First-principles data

crystal  space group  case  method  remark  result
Cc Cu2GeS3 (010)/R-3m NaLuS2 (10-14) stack  -  -  r²SCAN+rVV10 with HSE06 band edges  -  ΔE_v (Cu2GeS3 relative to NaLuS2) 1.63 eV; ΔE_c (Cu2GeS3 relative to NaLuS2) -0.386 eV
Mg6Se5S  C2/m  -  DFT (r2SCAN)  -  average on-site harmonic force constant for magnesium 64 N/m; average on-site harmonic force constant for selenium 95 N/m; average on-site harmonic force constant for sulfur 86 N/m
YbHCl  P4/nmm  (001) surface, ending in Cl over Yb, from the bulk band edges  hybrid DFT (HSE06)  -  surface ionization potential (IP) 4.90 eV
WPt3Cu2  P4/mmm  (110) slab, 3.9 Å film  DFT-LDA  -  density of states within about 0.2 eV of the Fermi energy 0.817 states/eV per atom
Cu2ThO4  P4_2/nnm  -  r²SCAN+U  -  largest atom-resolved magnetic moment 0.64 Bohr magnetons; magnetisation μ_0M 0.00 T; FM stabilisation energy against the most favourable competing order -4 meV per magnetic atom
BaPtIn2  Cmcm  -  DFT (r2SCAN)  -  interband contribution to ε_2 at 0.5 eV 50; interband contribution to ε_2 at 0.75 eV 45; interband contribution to ε_2 at 1 eV 28; interband contribution to ε_2 at 1.25 eV 19; interband contribution to ε_2 at 1.5 eV 19; interband contribution to ε_2 at 2 eV 15
P6_3/mmc V2GaC (0001)/P-42_1c Pd4Se (100)  -  -  r²SCAN+rVV10  -  work of separation (WoS) 4.95 J/m2; minimum atom–atom distance between film and substrate 2.56 Å; work function difference (V2GaC minus Pd4Se) -0.05 eV
Ti3PdAl2  Cmmm  -  DFT (r2SCAN)  -  total magnon bandwidth W_mag 509 meV; highest magnon speed 17 km/s
V3MoRh2  Cmmm  -  DFT (r2SCAN)  -  mean atomic volume 13.9 Å³/atom
P-31m Ta2N(10-10) on I-42d CuBS2(101)  -  -  r²SCAN+rVV10  this method failed a lab check: work of separation  work of separation (WoS) 2.82 J/m2
Ba3As2S8  R-3m  -  r²SCAN+rVV10  -  CBM effective mass 0.30 m₀
C12H24AgI3S6  C2/m  -  r²SCAN+rVV10  -  energy above the convex hull 60 meV/atom; cohesive energy 3.91 eV atom⁻¹; density 2.55 g/cc; E_form (SOC) -0.118 eV atom⁻¹
Pd8Au2Te  C2/m  -  PET-MAD-S 1.6 (machine-learned potential)  -  bulk modulus 149 GPa
Rb2CdSnSe4  I-42m  -  r²SCAN+rVV10  -  hole effective mass m_h* in the (001) plane 1.2 m₀; hole effective mass along [001] 1.4 m₀
GaW4S8  F-43m  -  DFT (r2SCAN)  -  R at λ = 450 nm 41 %; R at λ = 550 nm 38 %; R at λ = 633 nm 33 %; R at λ = 650 nm 32 %
AgY2  P4/mmm  -  DFT (PBEsol)  -  electrical resistivity at 300 K 42.0 μΩ·cm
Mg4CdHg5S2Se8  Pm  -  PET-MAD-S 1.6 (machine-learned potential)  -  mean atomic volume 27.5 Å³/atom
C15H13KN2OS2  P-1  -  r²SCAN+rVV10 shifted to the HSE06 gap  -  n_∞ 1.87; high-frequency dielectric constant 3.50; index of refraction n for 589 nm light 1.95; birefringence Δn at long wavelengths 0.444; birefringence value (Δn) at λ = 589 nm 0.539; Abbe value 14
HfZr2TiN2  Amm2  -  hybrid DFT (HSE06)  doubtful: it includes the strain energy of another functional's geometry  formation energy -1.31 eV atom⁻¹
CoPt2IrTe6  P2/m  -  r²SCAN+rVV10  -  density 9.96 g/cc; decomposition energy ΔE_d (compound minus competing phases) 38 meV/atom; cohesive energy 4.33 eV atom⁻¹
AgMgGaSe3  Cm  -  GW (G₀W₀@r²SCAN)  -  theoretical energy gap 1.59 eV
Co14Ni  P42/mnm  (001) surface  DFT (r2SCAN)  -  surface energy σ 2.29 J/m2
MnCoNiTl  F-43m  on the lattice of MnCoNiSn  hybrid DFT (HSE06)  -  lowest ω_opt(Γ) (< 0 if imaginary) 172.3 1/cm
InGa4BP6  P3m1  -  PET-MAD-S 1.6+D3(BJ) (machine-learned potential)  -  bulk modulus 87 GPa
Rb2HgF4  I4/mmm  -  hybrid DFT (HSE06)  -  high-frequency dielectric constant 2.24; index of refraction 1.50; birefringence magnitude 0.017; electronic zero-frequency reflectivity R(0) 0.039; electronic polarizability α_e 10.1 Å³ per formula unit
Os (0001) in contact with α-silicon nitride-structured Si3N4 (0001)  -  -  r²SCAN+rVV10  this method failed its lab check  interfacial cleavage energy 2.00 J/m2; W_ad (capped at 2γ_metal) 2.00 J/m2; contact angle 117 deg
K2CdGeO4  I-4  -  MACE-MPA-0 (machine-learned potential)  -  mean atomic volume 17.8 Å³/atom
PbCdSn2Se4  Cmme  -  PET-MAD-S 1.6 (machine-learned potential)  -  bulk modulus 52 GPa
Sr2Rh4InGa3  P-4m2  -  DFT (r2SCAN)  -  zz component of the Sr electric-field-gradient tensor in its principal axis system 0.50 ×10²¹ V/m²; strontium electric field gradient (EFG) asymmetry parameter 0.12; Sr NQCC (absolute value) 3.66 MHz; highest zero-field quadrupole resonance frequency of the Sr nuclei 0.608 MHz; zz component of the In electric-field-gradient tensor in its principal axis system -2.19 ×10²¹ V/m²; indium electric field gradient (EFG) asymmetry parameter 0.00
Y3In3TiS8  R-3m  electrons  r²SCAN+SOC  The undoped crystal's own electrons and holes change the coefficient by 10 μV/K or more up to 10²⁰ per cm³ at 300 K, up to 10²⁰ at 600 K and up to 10²¹ at 900 K, and the second set's often at heavier doping and lower temperature too. Those values, of which some even have their sign reversed, hang on the gap, and on giving electrons and holes the same relaxation time. r2SCAN usually makes a gap too narrow. HSE06 gives these bands a gap of 0.30 eV  maximum PF/τ at 300 K 7.7 ×10¹⁰ W/(m K² s); maximum PF/τ at 600 K 18 ×10¹⁰ W/(m K² s); maximum PF/τ at 900 K 21 ×10¹⁰ W/(m K² s)
PdAu3F9  Cc  -  DFT (r2SCAN)  -  density 7.11 g/cc
Sc6FeSn2  P-62m  -  DFT (r2SCAN)  -  ⟨ε_2^inter⟩ (800–2500 nm) 35